Within DFT-r2SCAN, the (001) surface of orthorhombic Ir3B2 (Imma, No. 74) (top layer 2 Ir, then B) is found to have a tensile surface stress averaged over directions of 1.5 N/m.

Within r²SCAN+rVV10, the (110) surface of rock-salt CsH (Fm-3m) (ending in half a plane of CsH over CsH) is found to have a tensile surface stress averaged over directions of 0.1 N/m.

Within DFT-r2SCAN, the (111) surface of CsCl-type RuTi (top layer half a plane of Ru, then Ti) is found to have a tensile surface stress averaged over directions of 2.2 N/m.

Within DFT-r2SCAN, the (11-20) surface of hexagonal ZnO (P6_3mc, No. 186) (top layer ZnO, then ZnO) is found to have a tensile surface stress averaged over directions of -0.5 N/m.